Calculated properties

* rubidium germanium triiodide [R3c, rhombohedral]: r2SCAN+rVV10 with independent particles and r2SCAN+rVV10's gap, where absorption reaches 1 per μm absorption onset (α = 1 μm⁻¹) 1.15 eV